Q: What does PET-OMAD-S (machine-learned potential) give for tetragonal PbSn₄Se₅ (space group I4/mmm)?
A: The volume of the conventional unit cell (Z = 2) is 534.4 Å³.

Task: estimate the HSE06+D3 result for WSSe (space group Pnnm).
Answer: volume of the conventional unit cell 229.3 Å³ and number of atoms in the cell 12

Q: What does r²SCAN give for cubic Cr₃Ir (space group Pm-3n)?
A: The volume of the conventional unit cell (8 atoms) is 97.66 Å³ and the volume per atom is 12.21 Å³.

Task: estimate the PBEsol result for monoclinic HgP₄ (space group P2₁/c).
Answer: volume of the conventional unit cell 208.3 Å³, number of formula units Z 2 and volume per atom 20.83 Å³

Q: What does r2SCAN+rVV10 give for Ag12Zn11In12HfSe36 (space group P1)?
A: The volume of the conventional unit cell (Z = 1) is 1866 Å³.

Q: What does r²SCAN give for tetragonal BaAl₁₁ (space group I4₁/amd)?
A: The volume of the conventional unit cell (48 atoms) is 907.2 Å³ and the volume per atom is 18.90 Å³.

Q: What does PBEsol give for monoclinic Ru₄Ir₃RhCo₂ (space group C2)?
A: The volume of the conventional unit cell (Z = 2) is 259.6 Å³.

Q: What does PET-OMat-S (machine-learned potential) give for AlSb (space group F-43m)?
A: The volume of the conventional unit cell (Z = 4) is 241.8 Å³.

Task: estimate the r²SCAN result for L12 NbCo₃.
Answer: volume of the conventional unit cell (Z = 1) 46.67 Å³

Q: What does r2SCAN+U+rVV10 give for monoclinic NbVO₅ (space group P2₁/c)?
A: The volume of the conventional unit cell is 885.4 Å³ and the number of atoms in the cell is 56.

Q: What does PBEsol give for HgTe (space group F-43m)?
A: The volume of the conventional unit cell is 276.8 Å³ and the number of atoms in the cell is 8.

Q: What does PBE give for SiGeN2O (space group P21)?
A: The volume of the conventional unit cell (10 atoms) is 131.8 Å³.